First-principles data

Formula & System & Functional & Remark & Formation energy (charge 0) [eV] & Formation energy (charge -1) [eV] & Formation energy (charge -2) [eV] & Formation energy (charge -3) [eV] \\
\hline
amorphous HfAl2O5 & In on Hf's site, mean over sites, Fermi level at the valence band's top, against tetragonal In and hcp Hf & DFT (r2SCAN) & the same calculation in HSE06 failed its lab check; a learned potential made the glass & 7.43 & 7.89 & 12.32 & 15.59 \\
amorphous Hf16.67Si16.67O66.67 (at.%) & substitutional Ga impurity at the Si site, ⟨E_f⟩ over sites, EF − E_VBM = 0 eV, elemental reservoirs: α phase of Ga and Si & DFT (r2SCAN) & the same calculation in HSE06 failed its lab check; a learned potential made the glass & 5.20 & 5.56 & 10.09 & 13.74 \\